Simulation summary

r²SCAN predicts that Ca3Cu2Zn7 (R-3m) has a cell volume V (hexagonal axes) of 640.1 Å³ and a number of formula units Z of 3.
DFT-LDA gives Hf2RuRh (Fm-3m) a unit cell volume of 260.6 Å³ and a number of formula units Z of 4.
GFN1-xTB (tight binding) gives Ga8P7As (R3) a volume of the unit cell (hexagonal axes) of 1010 Å³ and a number of formula units Z of 3.
r²SCAN predicts that Ba4GaON3 (Pbca) has a conventional cell volume (Z = 8) of 1531 Å³.
r²SCAN gives VAu3 (I4/mmm) (remark: not the ground state) a unit cell volume (Z = 2) of 135.5 Å³.
r²SCAN+D3(BJ) gives C16H10ZnN4O2 (P-1) a unit cell volume (Z = 1) of 320.9 Å³.
MACE-MPA-0 (machine-learned potential) gives the hafnium tungsten oxide HfWO5 (Pm) a unit cell volume of 102.5 Å³ and a number of formula units Z of 1.
r²SCAN gives the strontium bismuth oxide Sr13Bi6O4 (P4/mmm) a cell volume V of 714.8 Å³ and a number of atoms in the cell of 23.
r²SCAN gives the iridium palladium nickel silicide IrPdNi2Si2 (P4mm) a volume of the conventional unit cell (Z = 1) of 74.01 Å³.
r²SCAN+SOC predicts that the potassium lead sulfide K2Pb2S3 (C2/m) has a volume of the conventional unit cell (14 atoms) of 454.7 Å³.
SevenNet-0 (machine-learned potential) predicts that the scandium indium gallium oxide ScIn2GaO6 (R3) has a cell volume (hexagonal axes, Z = 3) of 364.1 Å³ and a volume per atom of 12.14 Å³.
r²SCAN+U gives the potassium magnesium chromium fluoride K4MgCr2F11 (P42/mmc) a unit cell volume of 533.5 Å³ and a number of formula units Z of 2.
PET-OMat-S (machine-learned potential) predicts that AuAg2Sn3 (Cmmm) has a conventional cell volume (12 atoms) of 270.2 Å³ and a volume per atom of 22.51 Å³.
HSE06+D3(BJ) gives C4H12Cl2CuN20 (P4nc) a volume of the unit cell of 785.4 Å³ and a number of formula units Z of 2.
MACE-MPA-0 (machine-learned potential) gives cubic yttrium oxide (Ia-3) a unit cell volume of 1226 Å³ and a number of formula units Z of 16.
GGA-PBEsol gives Ta2O3N (Pn-3m) a volume of the conventional unit cell of 121.0 Å³ and a number of atoms in the cell of 12.
r²SCAN+rVV10 predicts that Nb4P3N (R-3m) has a cell volume (hexagonal axes, Z = 3) of 353.0 Å³ and a volume per atom of 14.71 Å³.
HSE predicts that CaLa2Li3 intermetallic (P4/mmm) has a unit cell volume of 185.2 Å³, a number of atoms in the cell of 6 and a volume per atom of 30.87 Å³.
r²SCANh gives the thallium copper niobium sulfide TlCu2NbS4 (Ama2) a unit-cell volume (Z = 4) of 754.9 Å³.
PET-OMat-S (machine-learned potential) predicts that epsilon-Ti2N (P42/mnm) has a cell volume V (6 atoms) of 74.65 Å³ and a volume per atom of 12.44 Å³.
GGA-PBEsol gives Ru2CO (I41/amd) a volume of the unit cell of 168.1 Å³ and a number of atoms in the cell of 16.
r²SCAN+U gives Fe3Am(BO3)4 (C2) a volume of the conventional unit cell of 406.4 Å³ and a number of atoms in the cell of 40.
GGA-PBEsol predicts that ScAl2BN4 (P3m1) has a conventional cell volume (8 atoms) of 82.18 Å³ and a volume per atom of 10.27 Å³.
r²SCAN gives TcAl2 (Cmcm) a cell volume of 171.5 Å³ and a number of atoms in the cell of 12.
r²SCAN gives 2H-gallium antimonide a unit-cell volume of 115.2 Å³ and a number of formula units Z of 2.
GGA-PBEsol predicts that Sc2Zr2CoNiZn2 (I4mm) has a cell volume of 265.8 Å³ and a number of atoms in the cell of 16.
PET-MAD-S 1.6 (machine-learned potential) predicts that spinel cadmium aluminate has a unit-cell volume (56 atoms) of 588.1 Å³.
r²SCAN gives A15 V3Ga (Pm-3n) (remark: doubtful) a conventional cell volume (8 atoms) of 108.1 Å³.
r²SCAN gives ordered Ba0.5Sr0.5Mg2N2 (P-3m1) a cell volume (10 atoms) of 150.1 Å³.
r²SCAN gives Sr2TlIn intermetallic (Fm-3m) a cell volume V of 542.7 Å³, a number of formula units Z of 4 and a volume per atom of 33.92 Å³.
r²SCAN+rVV10 predicts that PtC2O4 (P21/c) has a cell volume of 170.4 Å³, a number of atoms in the cell of 14 and a volume per atom of 12.17 Å³.
r²SCAN gives YGa2 (Fd-3m) a unit-cell volume (Z = 8) of 464.9 Å³.